Calculated properties

| Compound | Symmetry | Theory | Remark | Result |
|---|---|---|---|---|
| NiCoSnS<sub>4</sub> | Pnma, orthorhombic | r2SCAN+rVV10 | - | max. atomic moment 1.01 μ_B; magnetic polarization J 0.00 T; absolute spin polarisation at the Fermi level 0.00 %; FM stabilisation energy against the most favourable competing order -9 meV per magnetic atom |
| BaMn<sub>2</sub>O(AsO<sub>4</sub>)<sub>2</sub> | C2, monoclinic | r2SCAN+U | the magnetic order is undecided | max. atomic moment 3.23 μ_B; magnetic polarization J 0.46 T; FM stabilisation energy against the most favourable competing order 0.0 meV per magnetic atom |
| Mn<sub>2</sub>FeCo | P4mm, tetragonal | r2SCAN meta-GGA | - | max. atomic moment 3.46 μ_B; magnetic polarization J 0.64 T; absolute spin polarisation at the Fermi level 33 % |
| CrIrSi<sub>2</sub> | P2<sub>1</sub>/c, monoclinic | r2SCAN meta-GGA | - | max. atomic moment 2.11 μ_B; magnetic polarization J 0.00 T; absolute spin polarisation at the Fermi level 0.00 %; FM stabilisation energy against the most favourable competing order -16 meV per magnetic atom |
| Zr2CrGe2C | R-3m | r2SCAN meta-GGA | - | max. atomic moment 2.88 μ_B; magnetic polarization J 0.00 T; absolute spin polarisation at the Fermi level 0.00 %; FM stabilisation energy against the most favourable competing order -117 meV per magnetic atom |
| CuCoF3 | Pmn21 | r2SCAN+U | - | max. atomic moment 2.62 μ_B; magnetic polarization J 0.00 T; FM stabilisation energy against the most favourable competing order -6 meV per magnetic atom |
| Ni2Hf2Ti3O12 | Pc | r2SCAN+U | - | max. atomic moment 1.69 μ_B; magnetic polarization J 0.11 T; FM stabilisation energy against the most favourable competing order -3 meV per magnetic atom |
| lithium iron arsenate | I2<sub>1</sub>2<sub>1</sub>2<sub>1</sub>, orthorhombic | r2SCAN+U | - | max. atomic moment 3.35 μ_B; magnetic polarization J 0.00 T; FM stabilisation energy against the most favourable competing order -2.9 meV per magnetic atom |
| Cs<sub>3</sub>MnCl<sub>6</sub> | I4/mmm, tetragonal | r2SCAN+U+rVV10 | - | max. atomic moment 3.74 μ_B; magnetic polarization J 0.00 T; FM stabilisation energy against the most favourable competing order -5 meV per magnetic atom |
| FeMo<sub>3</sub>O<sub>6</sub> | R3, rhombohedral | r2SCAN+U | - | max. atomic moment 3.88 μ_B; magnetic polarization J 0.00 T; FM stabilisation energy against the most favourable competing order -236 meV per magnetic atom |
| FeTiO<sub>3</sub>F | P2<sub>1</sub>, monoclinic | r2SCAN+U | - | max. atomic moment 3.92 μ_B; FM stabilisation energy against the most favourable competing order -85 meV per magnetic atom |
| Sc<sub>3</sub>MgSi | Cmcm, orthorhombic | r2SCAN meta-GGA | the magnetic order is undecided | max. atomic moment 0.29 μ_B; magnetic polarization J 0.16 T; absolute spin polarisation at the Fermi level 8 %; FM stabilisation energy against the most favourable competing order 3 meV per magnetic atom |
| Mn<sub>2</sub>Ir<sub>5</sub>AlB<sub>2</sub> | P4/mbm, tetragonal | r2SCAN meta-GGA | - | max. atomic moment 4.02 μ_B; magnetic polarization J 0.00 T; absolute spin polarisation at the Fermi level 0.00 %; FM stabilisation energy against the most favourable competing order -136 meV per magnetic atom |
| NaMgAlIrO<sub>6</sub> | C2, monoclinic | r2SCAN+rVV10 | - | max. atomic moment 1.15 μ_B; magnetic polarization J 0.00 T; FM stabilisation energy against the most favourable competing order -72.6 meV per magnetic atom |
| Cu<sub>3</sub>FeRh<sub>4</sub>O<sub>9</sub> | P-6m2, hexagonal | r2SCAN+U | the magnetic order is undecided | max. atomic moment 3.65 μ_B |
| Fe<sub>3</sub>Ni<sub>12</sub>Zn | P4/mmm, tetragonal | r2SCAN meta-GGA | - | max. atomic moment 3.17 μ_B; magnetic polarization J 1.144 T; absolute spin polarisation at the Fermi level 40 %; FM stabilisation energy against the most favourable competing order 11 meV per magnetic atom |
| plutonium disilicide | P6/mmm, hexagonal | r2SCAN meta-GGA | - | max. atomic moment 4.96 μ_B; magnetic polarization J 0.00 T; absolute spin polarisation at the Fermi level 0.00 %; FM stabilisation energy against the most favourable competing order -240 meV per magnetic atom |
| SnV<sub>16</sub>S<sub>24</sub> | P-31m, trigonal | r2SCAN meta-GGA | the magnetic order is undecided | max. atomic moment 2.03 μ_B; magnetic polarization J 0.06 T; absolute spin polarisation at the Fermi level 38 % |
| SrZnFe(PO<sub>4</sub>)<sub>2</sub> | P-1, triclinic | r2SCAN+U | - | max. atomic moment 3.42 μ_B; magnetic polarization J 0.00 T; FM stabilisation energy against the most favourable competing order -1 meV per magnetic atom |
| TiTa7Fe4Ir6Sn8 | P-421m | r2SCAN meta-GGA | - | max. atomic moment 2.24 μ_B; magnetic polarization J 0.00 T; absolute spin polarisation at the Fermi level 0.00 %; FM stabilisation energy against the most favourable competing order -95 meV per magnetic atom |
| CuTiS<sub>2</sub> | R3m, rhombohedral | r2SCAN meta-GGA | the magnetic order is undecided | max. atomic moment 0.16 μ_B; magnetic polarization J 0.04 T; absolute spin polarisation at the Fermi level 20 %; FM stabilisation energy against the most favourable competing order 1 meV per magnetic atom |
| YZrIrO<sub>6</sub> | Pca2<sub>1</sub>, orthorhombic | r2SCAN+rVV10 | - | max. atomic moment 0.56 μ_B; magnetic polarization J 0.00 T; FM stabilisation energy against the most favourable competing order -82 meV per magnetic atom |
| CaLaFeTaO<sub>6</sub> | Pc, monoclinic | r2SCAN+U | - | max. atomic moment 3.45 μ_B; magnetic polarization J 0.00 T; FM stabilisation energy against the most favourable competing order -5 meV per magnetic atom |
| K<sub>2</sub>CoCr<sub>4</sub>O<sub>14</sub>·2H<sub>2</sub>O | P-1, triclinic | r2SCAN+rVV10 | the magnetic order is undecided | max. atomic moment 2.53 μ_B; magnetic polarization J 0.10 T; FM stabilisation energy against the most favourable competing order 0.0 meV per magnetic atom |
| MgVS<sub>2</sub> | R-3m, rhombohedral | r2SCAN+rVV10 | - | max. atomic moment 2.37 μ_B; magnetic polarization J 0.00 T; FM stabilisation energy against the most favourable competing order -117 meV per magnetic atom |
| MnRh3Sb4 | Aem2 | r2SCAN+rVV10 | - | max. atomic moment 3.51 μ_B; magnetic polarization J 0.00 T; absolute spin polarisation at the Fermi level 0.00 %; FM stabilisation energy against the most favourable competing order -39.9 meV per magnetic atom |
| Ni<sub>2</sub>WO<sub>5</sub> | Cc, monoclinic | r2SCAN+U | - | max. atomic moment 1.67 μ_B; FM stabilisation energy against the most favourable competing order -1 meV per magnetic atom |
| AuCrF7 | P-1 | r2SCAN+U+rVV10 | - | max. atomic moment 1.54 μ_B; magnetic polarization J 0.00 T; FM stabilisation energy against the most favourable competing order -1 meV per magnetic atom |
| Ho2CrO2S4 | P-3m1 | r2SCAN+rVV10 | 4f moments left out; the magnetic order is undecided | max. atomic moment 2.87 μ_B; magnetic polarization J 0.21 T; FM stabilisation energy against the most favourable competing order 0.0 meV per magnetic atom |